DFT results

crystal; space group; theory; remark; result
SnRb3Br6; R-3; r2SCAN+rVV10; -; net moment per formula unit 0.00 μB
Zn6CuMn; P4/mmm; WC; -; total magnetic moment per formula unit 3.07 μB
As4S6; Fd-3m; r2SCAN+rVV10; -; magnetic moment 0.00 μB/formula unit
Fe4Na6O9; C2; DFT-r2SCAN; -; total magnetic moment per formula unit 0.00 μB
Au3TiMg2; P4/mmm; r2SCAN+D3(BJ)-ATM; other calculations of this phase find no net moment; net magnetic moment 1.16 μB per formula unit
NiO4H4; Aea2; r2SCAN+U+rVV10; -; net magnetic moment 0.00 μB/formula unit
Tl2S3; Cmc21; r2SCAN+rVV10; -; total magnetic moment per formula unit 0.00 μB
Tl3POS3; R3m; r2SCAN+rVV10; -; net magnetic moment 0.00 μB/formula unit
PbTl2Na; Fm-3m; DFT-r2SCAN; -; total magnetic moment per formula unit 0.00 μB
CsCl-type AuTi; -; PW91; another spin order may be lower; net magnetic moment 1.05 μB per formula unit
In6ZrCe; P4/mmm; r2SCAN+rVV10; the magnetic order is undecided; magnetic moment 0.00 μB/formula unit
CrCuF4; Cmmm; r2SCAN+U; -; total magnetic moment 3.0 μB per formula unit